DFT results

We ran rSCAN on K2AsF5 (I4mm) and found that its unit cell volume is 265.3 Å³ and its number of formula units Z is 2. We ran r²SCAN+rVV10 on LiI7O18 (P3) and found that its unit cell volume is 381.4 Å³, its number of formula units Z is 1 and its volume per atom is 14.67 Å³. When Ta2W2CN3 (P3m1) is calculated with PET-OMat-S (machine-learned potential), the unit cell volume (8 atoms) is 86.06 Å³. When Hg3Cl2 (I4/mmm) is calculated with r²SCAN+rVV10, the unit cell volume is 316.6 Å³ and the number of atoms in the cell is 10. We ran PBEsol on MgLaFe2Sb2 (P-3m1) (remark: doubtful) and found that its unit cell volume (6 atoms) is 119.9 Å³ and its volume per atom is 19.99 Å³. We ran SevenNet-l3i5 (machine-learned potential) on La3Ti2N3O4 (I-4m2) and found that its unit cell volume (Z = 2) is 324.1 Å³. We ran SevenNet-0 (machine-learned potential) on RhCo3Ni2 (Pm) and found that its unit cell volume (6 atoms) is 68.71 Å³ and its volume per atom is 11.45 Å³. We ran PET-OMAD-S (machine-learned potential) on cubic perovskite SrTaO3 and found that its unit cell volume (5 atoms) is 64.85 Å³. We ran PBE+U on SbCoO3 (R3) and found that its unit cell volume (hexagonal axes) is 367.4 Å³ and its number of formula units Z is 6. We ran r2SCAN on GdZr2B6 (P63/mmc) and found that its unit cell volume is 197.5 Å³ and its number of formula units Z is 2. When GeS2 (P3121) is calculated with HSE06, the unit cell volume (Z = 3) is 210.9 Å³. When MgGa2SnAs4 (I-42m) is calculated with r2SCAN, the unit cell volume (16 atoms) is 401.8 Å³.